compound	symmetry	theory	Z<sub>VBM</sub>	QP renormalization factor Z<sub>CBM</sub>
KY<sub>2</sub>CuS<sub>4</sub>	Cmcm, orthorhombic	GW (G0W0@r2SCAN)	0.72	0.79
BaAgP	P6<sub>3</sub>/mmc, hexagonal	GW (G0W0@r2SCAN)	0.76	0.77
CuAl<sub>2</sub>AsSe<sub>2</sub>	I-4m2, tetragonal	GW (G0W0@r2SCAN)	0.73	0.80
Ba(O<sub>2</sub>)<sub>3</sub>	C2/c, monoclinic	GW (G0W0@r2SCAN)	0.59	0.57
double perovskite Cs<sub>2</sub>AgAuCl<sub>6</sub>	I4/mmm, tetragonal	GW (G0W0@r2SCAN)	0.67	0.68